First-principles data

InGaTe [P3m1], +2% uniaxial strain along [0001], other dimensions held
functional: PBEsol
lowest optical phonon frequency at Γ (imaginary shown as negative): 70.08 1/cm

lithium aluminum selenide [P-3m1]
functional: PBEsol
lowest optical phonon frequency at Γ (imaginary shown as negative): 131.6 1/cm
average high-frequency dielectric constant: 7.405
isotropic average of the lattice thermal conductivity tensor at room temperature: 3.825 W/(m K)
lattice thermal conductivity perpendicular to the c axis at room temperature: 4.787 W/(m K)
κL along the c axis at room temperature: 1.901 W/(m K)
mean phonon thermal conductivity κph at room temperature, excluding phonon-isotope scattering: 3.904 W/(m K)

Rb2HgSiSe4 [I-42m]
functional: HISS
lowest optical phonon frequency at Γ (imaginary shown as negative): 37.92 1/cm

NbPt [Amm2], +1% uniaxial strain along [001], other dimensions held
functional: r2SCAN
lowest optical phonon frequency at Γ (imaginary shown as negative): 75.58 1/cm

ZrTa3Si4Te4 [I4mm], +1.2% biaxial strain in the (001) plane
functional: r2SCAN+D3(BJ)
lowest optical phonon frequency at Γ (imaginary shown as negative): 71.18 1/cm

alpha-Ga4GeO8
functional: r2SCAN
lowest optical phonon frequency at Γ (imaginary shown as negative): 109.9 1/cm
average high-frequency dielectric constant: 3.620
direction-averaged n(0): 1.903

Ba2RuCuN [P4/mmm]
functional: PBEsol
lowest optical phonon frequency at Γ (imaginary shown as negative): 25.08 1/cm

In2PtAg [P4/mmm]
functional: PBEsol
lowest optical phonon frequency at Γ (imaginary shown as negative): 64.58 1/cm

Pt3Cu2 [R-3m], at 16 GPa
functional: r2SCAN
lowest optical phonon frequency at Γ (imaginary shown as negative): 52.28 1/cm

Rb2AgAuS2 [P-6m2]
functional: PBEsol
lowest optical phonon frequency at Γ (imaginary shown as negative): 39.90 1/cm

Y3Co2Zn4 [P-6]
functional: PET-OMat-S (machine-learned potential)
lowest optical phonon frequency at Γ (imaginary shown as negative): 87.81 1/cm

NbAuLi [Cmme]
functional: r2SCAN
lowest optical phonon frequency at Γ (imaginary shown as negative): 39.34 1/cm

NiAs-type SnCu, +3% shear strain between [0001] and [11-20]
functional: r2SCAN
lowest optical phonon frequency at Γ (imaginary shown as negative): 100.5 1/cm

NbTi3C2 [Pm]
functional: PBEsol
lowest optical phonon frequency at Γ (imaginary shown as negative): 182.2 1/cm
λ: 0.428
electron mean free path (EMFP) at room temperature: 4.308 nm

ScInAl2N4 [R-3m], at 7.5 GPa
functional: r2SCAN
lowest optical phonon frequency at Γ (imaginary shown as negative): 127.2 1/cm
lattice thermal conductivity perpendicular to the c axis at room temperature: 18.66 W/(m K)

Li3AlGa2O6 [C2/m]
functional: PBEsol
lowest optical phonon frequency at Γ (imaginary shown as negative): 155.4 1/cm
average high-frequency dielectric constant: 3.552
direction-averaged n(0): 1.885

BeCN2 [I-4m2], at 10 GPa
functional: PBEsol
lowest optical phonon frequency at Γ (imaginary shown as negative): 351.6 1/cm

CaCuRuSi2 [I-4m2]
functional: r2SCAN
lowest optical phonon frequency at Γ (imaginary shown as negative): 158.6 1/cm

TaW3 [Immm], -2% biaxial strain in the (001) plane
functional: HSE06
lowest optical phonon frequency at Γ (imaginary shown as negative): 144.2 1/cm

Ta2V3Fe [R-3m]
functional: PET-OMat-S (machine-learned potential)
lowest optical phonon frequency at Γ (imaginary shown as negative): 146.4 1/cm

Re2STe3 [P-3m1]
functional: r2SCAN+rVV10
lowest optical phonon frequency at Γ (imaginary shown as negative): 13.41 1/cm

ZrPd2Sb [P63/mmc]
functional: PBEsol
lowest optical phonon frequency at Γ (imaginary shown as negative): 62.81 1/cm

InGaBr6 [C2]
functional: rVV10
lowest optical phonon frequency at Γ (imaginary shown as negative): 51.52 1/cm

PtNi3 [R-3m], +3% shear strain between [1-100] and [0001]
functional: PBEsol
lowest optical phonon frequency at Γ (imaginary shown as negative): 70.97 1/cm